Calculated properties

Calculations on 4H-ZnS [P63mc] with Stillinger-Weber (force field) yield a volume of the unit cell of 158.0 Å³ and a number of atoms in the cell of 8.

Calculations on Al4Ba2Si3Sn [P-4m2, tetragonal] with DFT (PBEsol) yield a unit cell volume of 226.2 Å³, a number of formula units Z of 1 and a volume per atom of 22.62 Å³.